- orthorhombic scandium titanium oxide Sc2TiO5 (Cmc21): r2SCANh unit cell volume (Z = 4) 396.8 Å³
- orthorhombic AsCdGeP (I212121): HISS conventional cell volume 374.5 Å³, number of atoms in the cell 16
- Sr2CaGa3Si3H3 (R3): r2SCAN meta-GGA volume of the conventional unit cell (hexagonal axes) 654.5 Å³, number of atoms in the cell 36
- rhombohedral lutetium yttrium telluride LuYTe3 (R-3): r2SCAN+rVV10 cell volume V (hexagonal axes) 1023 Å³, number of atoms in the cell 30
- monoclinic potassium protactinium neptunium selenide K3Pa2NpSe6 (C2/m): r2SCAN+rVV10 unit cell volume (Z = 2) 702.5 Å³
- triclinic Ir4Pt4CuNi5 intermetallic (P-1): PET-OMat-S (machine-learned potential) unit cell volume (14 atoms) 188.3 Å³
- tetragonal calcium ruthenium arsenide CaRu2As2 (I4/mmm): PET-OMat-S (machine-learned potential) volume of the conventional unit cell 185.7 Å³, number of atoms in the cell 10
- chalcopyrite zinc silicon phosphide: r2SCAN meta-GGA volume of the unit cell 302.7 Å³, number of formula units Z 4